KZn₂Ga₂ (space group P4/nmm, #129)
functional: SevenNet-l3i5 (machine-learned potential)
unit cell volume: 226.0 Å³
number of formula units Z: 2

Ca₂Au₄GaGe₃ (space group P4̄m2, #115)
functional: DFT-r2SCAN
unit cell volume: 203.7 Å³
number of formula units Z: 1
volume per atom: 20.37 Å³

Co6Ge5Al (space group Cmmm)
functional: DFT-PBEsol
volume of the conventional unit cell (Z = 2): 283.3 Å³
volume per atom: 11.80 Å³

In₃NP₂ (space group P3m1, #156)
functional: DFT-PBEsol
volume of the unit cell (6 atoms): 131.4 Å³

Sr₂NiAgAl₄ (space group Pm, #6)
functional: MACE-MPA-0 (machine-learned potential)
conventional cell volume (Z = 1): 178.7 Å³

LiBeSb (space group P4/nmm)
functional: PET-OMAD-S (machine-learned potential)
conventional cell volume: 104.6 Å³
number of formula units Z: 2

B2AsBi (space group P-4m2)
functional: SCAN
volume of the unit cell (4 atoms): 67.69 Å³
volume per atom: 16.92 Å³

Ta₃Mo₂Ni₂C₃ (space group I4/mmm, #139)
functional: DFT-r2SCAN
cell volume (20 atoms): 241.0 Å³

Lu₃TeS₂ (space group P3̄m1, #164)
functional: DFT-HSE06
cell volume V: 131.6 Å³
number of atoms in the cell: 6

Y₄ZrAl₅ (space group P4/mmm, #123)
functional: PET-OMat-S (machine-learned potential)
conventional cell volume: 225.6 Å³
number of formula units Z: 1

SrInF5 (space group C2/c)
functional: DFT-r2SCAN
unit cell volume: 356.7 Å³
number of formula units Z: 4

Zr₂TiSSe₅ (space group Cm, #8)
functional: DFT (LDA)
unit cell volume (18 atoms): 397.9 Å³
volume per atom: 22.10 Å³

HfSnZr₂O₆Te₂ (space group Fmm2, #42)
functional: SevenNet-0 (machine-learned potential)
cell volume V (48 atoms): 984.1 Å³
volume per atom: 20.50 Å³

Ca₂CuNi₂V₃O₁₂ (space group C2/c, #15)
functional: r²SCAN+U
unit cell volume: 1885 Å³
number of formula units Z: 8

NaWSi2 (space group P4/nmm)
functional: DFT-r2SCAN
unit-cell volume: 1446 Å³
number of formula units Z: 20

Li₂SrPbN₂ (space group Fmmm, #69)
functional: vdW-DF-C09
volume of the conventional unit cell (Z = 8): 845.3 Å³

Ni₂As (space group P4/nmm, #129)
functional: DFT-r2SCAN
unit-cell volume: 74.16 Å³
number of atoms in the cell: 6
volume per atom: 12.36 Å³

NbCl₅ (space group C2/m, #12)
functional: r²SCAN+rVV10
unit-cell volume (72 atoms): 1870 Å³
volume per atom: 25.97 Å³

Cs₃Al₁₁O₁₈ (space group P3̄m1, #164)
functional: r²SCAN+rVV10
conventional cell volume (32 atoms): 391.4 Å³

Pb₂HgS₂I₂ (space group C2/m, #12)
functional: r²SCAN+rVV10
unit cell volume: 447.2 Å³
number of formula units Z: 2
volume per atom: 31.94 Å³

BaSrSO (space group I-4m2)
functional: SG4
unit cell volume: 390.2 Å³
number of formula units Z: 4
volume per atom: 24.39 Å³

Y2SrTiO6 (space group R32)
functional: DFT-PBEsol
volume of the unit cell (hexagonal axes): 435.2 Å³
number of formula units Z: 3

K₂Hg(CN)₄ (space group Fd3̄m, #227)
functional: r²SCAN+D3
volume of the unit cell: 2069 Å³
number of formula units Z: 8
volume per atom: 23.51 Å³

MoPdNi₂Ge₂ (space group P4mm, #99)
functional: DFT-HSE06
unit cell volume (6 atoms): 80.49 Å³
volume per atom: 13.41 Å³

WZ GaAs
functional: DFT-r2SCAN
cell volume (Z = 2): 91.00 Å³

TaNbP2 (space group Pmm2)
functional: PET-OMat-S (machine-learned potential)
cell volume: 128.4 Å³
number of formula units Z: 2

LiAgF₂ (space group I4̄2d, #122)
functional: SevenNet-0+D3(BJ) (machine-learned potential)
remark: doubtful: it relaxed to a cell whose proportions differ from the given one's by over 8%
volume of the unit cell: 209.8 Å³
number of atoms in the cell: 16
volume per atom: 13.12 Å³

SrSbSeF (space group C2/m, #12)
functional: r²SCAN+rVV10
unit-cell volume (16 atoms): 382.7 Å³
volume per atom: 23.92 Å³

rock-salt ZnO (space group Fm-3m)
functional: DFT-PBEsol
unit cell volume (8 atoms): 77.58 Å³

Zn₂Ga₃AlO₈ (space group R3̄m, #166)
functional: SevenNet-l3i5+D3(BJ) (machine-learned potential)
unit cell volume (hexagonal axes): 434.3 Å³
number of atoms in the cell: 42

Fe₅Sn (space group P3̄m1, #164)
functional: optB88-vdW
cell volume (Z = 1): 77.48 Å³

body-centered cubic Nb
functional: DFT-r2SCAN
unit cell volume (2 atoms): 36.61 Å³
volume per atom: 18.30 Å³